gallium(III) sulfide in Imm2, No. 44, P$_{\mathrm{S}}$ center, Wyckoff 4d, x = 0, y = 0.33, z = 0.24 by r²SCAN with HSE06 band edges (remark: further charges may be stable) → acceptor ionization energy (−1/0) 0.51 eV, acceptor level (−1/0) below E$_{c}$ 2.07 eV
NbV$_{5}$C$_{3}$ in P31m, No. 157 by PET-OMAD-S (machine-learned potential) → mean atomic volume 11.1 A^3/atom
K$_{2}$Co$_{2}$F$_{7}$ in Ama2, No. 40 by r²SCAN+U → hull distance 18 meV/atom, density 3.53 g/cm3
InTaO$_{3}$ in R3m, No. 160 by r²SCANh → static relative permittivity 77.9